DFT results

When a CaMg2Bi2 (0001)/hexagonal MoS2 (0001) junction is calculated with r2SCAN+rVV10, the work of separation (WoS) is 0.46 J m-2 and the shortest interfacial contact distance is 2.71 Å. We ran r2SCAN+rVV10 on a rhombohedral GeTe (11-20)/CuInTe2 (001) junction and found that its work of separation (WoS) is 0.48 J m-2, its shortest interfacial contact distance is 2.70 Å and its potential step due to the interface dipole is -0.54 eV. When an Ag3Sn (100)/Ba3Nb2O8 (0001) junction is calculated with r2SCAN+rVV10 (remark: this method failed a lab check: work of separation), the work of separation (WoS) is 0.49 J m-2. When a NbO (100)/YSb (100) junction is calculated with r2SCAN+rVV10, the work of separation (WoS) is 2.58 J m-2, the shortest interfacial contact distance is 2.47 Å and the contact potential V_c is -0.762 eV. When a Nb3Au (110)/rhombohedral LaAlO3 (11-20) junction is calculated with r2SCAN+rVV10 (remark: this method failed a lab check: work of separation), the work of separation (WoS) is 2.23 J m-2. When Cmc21 Al4CO4(010) on P63/mmc WS2(0001) is calculated with r2SCAN+rVV10, the work of separation (WoS) is 0.23 J m-2, the shortest interfacial contact distance is 2.99 Å and the potential step due to the interface dipole is -0.07 eV. We ran r2SCAN+rVV10 on a MgGeAs2 (110)/SrS (100) junction, coincidence cell 2 and found that its work of separation (WoS) is 0.550 J m-2, its shortest interfacial contact distance is 2.41 Å and its potential step due to the interface dipole is 1.50 eV. When a cubic CdSe (100)/BiOI (001) junction is calculated with r2SCAN+rVV10, the work of separation (WoS) is 0.213 J m-2, the shortest interfacial contact distance is 3.46 Å and the potential step due to the interface dipole is 0.389 eV.